Simulation summary

Nb2NiB2 (Cmmm) by r2SCAN → plasma frequency 3.36 eV, rms electron group velocity at EF 3.22 ×10⁵ m/s, ρ0λ product 16.3 ×10⁻¹⁶ Ω m², plasma frequency along the direction where it is lowest 3.15 eV, maximum plasma frequency 3.51 eV, ρλ product along the best axis 16.1 ×10⁻¹⁶ Ω m²
Ba4CeRh3O12 (C2/m) by r2SCAN → plasma frequency 0.87 eV, rms electron group velocity at EF 1.22 ×10⁵ m/s, ρ0λ product 84.7 ×10⁻¹⁶ Ω m², plasma frequency along the direction where it is lowest 0.72 eV, maximum plasma frequency 1.08 eV, ρλ product along the best axis 58.8 ×10⁻¹⁶ Ω m²
GdB2 (P6/mmm) by r2SCAN → plasma frequency 5.07 eV, rms electron group velocity at EF 5.36 ×10⁵ m/s, ρ0λ product 11.5 ×10⁻¹⁶ Ω m², plasma frequency along the direction where it is lowest 4.95 eV, maximum plasma frequency 5.13 eV, ρλ product along the best axis 11.5 ×10⁻¹⁶ Ω m²
monoclinic Zr4C3 (C2/m, no. 12) by r2SCAN → plasma frequency 2.45 eV, rms electron group velocity at EF 3.70 ×10⁵ m/s, ρ0λ product 32.1 ×10⁻¹⁶ Ω m², plasma frequency along the direction where it is lowest 1.76 eV, maximum plasma frequency 2.96 eV, ρλ product along the best axis 22.5 ×10⁻¹⁶ Ω m²